DFT results

compound; space group; theory; result
CrMo₃N₄; P-6m2, No. 187; DFT (r2SCAN); "cell volume (Z = 1) 75.96 Å³; volume per atom 9.495 Å³"
MgCdHgO3; Cm; DFT-LDA; "volume of the unit cell 350.6 Å³; number of formula units Z 4"
LiMg8Ge4; Pm-3m; r²SCAN+rVV10; "volume of the conventional unit cell 264.2 Å³; number of formula units Z 1"
BGaInN₄Sc; Pm, No. 6; PET-OMat-S (machine-learned potential); "unit cell volume (Z = 1) 94.42 Å³; volume per atom 11.80 Å³"
Ca₂SiTe₄; Cmmm, No. 65; MACE-MPA-0 (machine-learned potential); "cell volume V 491.4 Å³; number of atoms in the cell 14"
In2AlGaP2As2; P2; hybrid DFT (HSE06); "unit-cell volume 193.1 Å³; number of atoms in the cell 8"
MgNi₄P₂; P4₂/mnm, No. 136; DFT (r2SCAN); "unit cell volume 168.4 Å³; number of formula units Z 2; volume per atom 12.03 Å³"
MoW₇; P4/mmm, No. 123; PET-OMAD-S (machine-learned potential); cell volume (8 atoms) 125.3 Å³
Ba₂Bi₄InMg; Cm, No. 8; DFT (r2SCAN); "unit cell volume 571.4 Å³; number of atoms in the cell 16"
SrPbPI; Pmm2; PBE+D3(BJ); "volume of the conventional unit cell 172.8 Å³; number of atoms in the cell 4; volume per atom 43.21 Å³"
MgSe₂Te₃Zn₄; R3m, No. 160; DFT (r2SCAN); "unit-cell volume (hexagonal axes) 812.7 Å³; number of formula units Z 3"
HfO₂; P4₂/nmc, No. 137; DFT (PBE); volume of the conventional unit cell (Z = 2) 68.40 Å³
CuSe₃Ta; Amm2, No. 38; DFT (PBEsol); "cell volume (10 atoms) 199.5 Å³; volume per atom 19.95 Å³"
Ag₂As₄La₄OS; Cm, No. 8; DFT (r2SCAN); "cell volume V (Z = 2) 583.5 Å³; volume per atom 24.31 Å³"
N₄ScZr₄; C2/m, No. 12; DFT (r2SCAN); "unit-cell volume 239.6 Å³; number of atoms in the cell 18"
Ag6Al; R-3; DFT (r2SCAN); volume of the conventional unit cell (hexagonal axes, 21 atoms) 355.9 Å³
Pt2Mo-type MoNi2; Immm; DFT (PBE); unit-cell volume (6 atoms) 73.67 Å³
AsMnPdPt₄; P4/mmm, No. 123; DFT (r2SCAN); "volume of the conventional unit cell 110.2 Å³; number of formula units Z 1"
SrSe2; C2/c; hybrid DFT (HSE06); volume of the unit cell (12 atoms) 353.4 Å³
Ba₃SSn; Pnma, No. 62; r²SCAN+rVV10; "volume of the unit cell 827.2 Å³; number of formula units Z 4"
PbZnS2; R3m; DFT (r2SCAN); "volume of the conventional unit cell (hexagonal axes) 289.5 Å³; number of atoms in the cell 12; volume per atom 24.12 Å³"
AuCrPd₄; Pmmm, No. 47; DFT (PBEsol); unit cell volume (Z = 1) 87.95 Å³
Pt; R-3m; AM05; "cell volume (hexagonal axes) 135.3 Å³; number of atoms in the cell 9; volume per atom 15.04 Å³"
CaS₃; Aea2, No. 41; DFT (r2SCAN); "unit-cell volume 358.3 Å³; number of formula units Z 4"